formula & symmetry & system & theory & remark & result \\
\hline
LiFeAlH6 & No. 159 & (10-10) surface, NM calculation & r²SCAN & - & surface ionization potential 4.0 eV \\
MgCN2 & R-3m & (10-10) surface, 5.6 Å film & MACE-MPA-0 (machine-learned potential) & doubtful: the cells may differ in a second way, such as a distortion that only some of them made, so their differences needn't come from the stated change & surface formation energy 1.0 J/m² \\